First-principles data

Calculations on Y3Rh2In3 in P-62m, No. 189 with r²SCAN yield a PDOS(EF) of yttrium 4d orbitals per eV per atom of Y of 0.51, a PDOS(EF) of rhodium 4d orbitals per eV per atom of Rh of 0.37, a PDOS(EF) of indium 5s orbitals per eV per atom of In of 0.032 and a PDOS(EF) of indium 5p orbitals per eV per atom of In of 0.57.
Calculations on Y2CuZn3Al4 in P-4m2 with r²SCAN yield a PDOS(EF) of yttrium 4d orbitals per eV per atom of Y of 0.69, a PDOS(EF) of copper 3d orbitals per eV per atom of Cu of 0.094, a PDOS(EF) of zinc 3d orbitals per eV per atom of Zn of 0.013 and a PDOS(EF) of aluminum 3p orbitals per eV per atom of Al of 0.27.
With r²SCAN, we obtain for CrMn4Al3 in P4/mmm, No. 123 a PDOS(EF) of chromium 3d orbitals per eV per atom of Cr of 0.45, a PDOS(EF) of manganese 3d orbitals per eV per atom of Mn of 0.69 and a PDOS(EF) of aluminum 3p orbitals per eV per atom of Al of 0.18.
Calculations on Ca2PdAl3 in P6_3/mmc, No. 194 with r²SCAN yield a PDOS(EF) of calcium 3d orbitals per eV per atom of Ca of 0.29, a PDOS(EF) of palladium 4d orbitals per eV per atom of Pd of 0.15 and a PDOS(EF) of aluminum 3p orbitals per eV per atom of Al of 0.38.
Calculations on Ti2PdSn in I4/mmm, No. 139 with r²SCAN yield a PDOS(EF) of titanium 3d orbitals per eV per atom of Ti of 1.00, a PDOS(EF) of palladium 4d orbitals per eV per atom of Pd of 0.24, a PDOS(EF) of tin 5s orbitals per eV per atom of Sn of 0.010 and a PDOS(EF) of tin 5p orbitals per eV per atom of Sn of 0.24.
With r²SCAN, we obtain for VRu2Ir in P1, No. 1 a PDOS(EF) of vanadium 3d orbitals per eV per atom of V of 0.84, a PDOS(EF) of ruthenium 4d orbitals per eV per atom of Ru of 0.57 and a PDOS(EF) of iridium 5d orbitals per eV per atom of Ir of 0.34.
With r²SCAN, we obtain for Remeika phase Sm3Ir4Sn13 a PDOS(EF) of samarium 5d orbitals per eV per atom of Sm of 0.41, a PDOS(EF) of iridium 5d orbitals per eV per atom of Ir of 0.21, a PDOS(EF) of tin 5s orbitals per eV per atom of Sn of 0.045 and a PDOS(EF) of tin 5p orbitals per eV per atom of Sn of 0.27.
Calculations on CaCu4Zn4 in I4/m with r²SCAN yield a PDOS(EF) of calcium 3d orbitals per eV per atom of Ca of 0.55, a PDOS(EF) of copper 3d orbitals per eV per atom of Cu of 0.088 and a PDOS(EF) of zinc 3d orbitals per eV per atom of Zn of 0.008.
Calculations on Zr4TaIn3 in I4/mmm, No. 139 with r²SCAN yield a PDOS(EF) of zirconium 4d orbitals per eV per atom of Zr of 0.49, a PDOS(EF) of tantalum 5d orbitals per eV per atom of Ta of 0.33, a PDOS(EF) of indium 5s orbitals per eV per atom of In of 0.003 and a PDOS(EF) of indium 5p orbitals per eV per atom of In of 0.078.
Calculations on Ag2Zn3Al in C2/c with r²SCAN yield a PDOS(EF) of silver 4d orbitals per eV per atom of Ag of 0.043, a PDOS(EF) of zinc 3d orbitals per eV per atom of Zn of 0.007 and a PDOS(EF) of aluminum 3p orbitals per eV per atom of Al of 0.35.
Calculations on Ti4CrBi2 in I4/mcm, No. 140 with r²SCAN yield a PDOS(EF) of titanium 3d orbitals per eV per atom of Ti of 0.29, a PDOS(EF) of chromium 3d orbitals per eV per atom of Cr of 0.28, a PDOS(EF) of bismuth 6s orbitals per eV per atom of Bi of 0.004 and a PDOS(EF) of bismuth 6p orbitals per eV per atom of Bi of 0.11.
Calculations on HfWGa in Pmmn, No. 59 with r²SCAN yield a PDOS(EF) of hafnium 5d orbitals per eV per atom of Hf of 0.55, a PDOS(EF) of tungsten 5d orbitals per eV per atom of W of 0.42, a PDOS(EF) of gallium 4s orbitals per eV per atom of Ga of 0.009 and a PDOS(EF) of gallium 4p orbitals per eV per atom of Ga of 0.10.
With r²SCAN, we obtain for Ca4Pd2Pt in R-3m, No. 166 a PDOS(EF) of calcium 3d orbitals per eV per atom of Ca of 0.40, a PDOS(EF) of palladium 4d orbitals per eV per atom of Pd of 0.094 and a PDOS(EF) of platinum 5d orbitals per eV per atom of Pt of 0.12.
Calculations on Ba2CaPt2 in Immm, No. 71 with r²SCAN yield a PDOS(EF) of barium 5d orbitals per eV per atom of Ba of 0.57, a PDOS(EF) of calcium 3d orbitals per eV per atom of Ca of 0.26 and a PDOS(EF) of platinum 5d orbitals per eV per atom of Pt of 0.13.
With r²SCAN, we obtain for Zr2Cr4Ga3N3 in C2/c, No. 15 a PDOS(EF) of zirconium 4d orbitals per eV per atom of Zr of 0.59, a PDOS(EF) of chromium 3d orbitals per eV per atom of Cr of 1.24, a PDOS(EF) of gallium 4s orbitals per eV per atom of Ga of 0.010, a PDOS(EF) of gallium 4p orbitals per eV per atom of Ga of 0.11 and a PDOS(EF) of nitrogen 2p orbitals per eV per atom of N of 0.093.
With r²SCAN, we obtain for Mo2Ru5SiB2 in P4/mbm a PDOS(EF) of molybdenum 4d orbitals per eV per atom of Mo of 1.29, a PDOS(EF) of ruthenium 4d orbitals per eV per atom of Ru of 0.40, a PDOS(EF) of silicon 3p orbitals per eV per atom of Si of 0.035 and a PDOS(EF) of boron 2p orbitals per eV per atom of B of 0.046.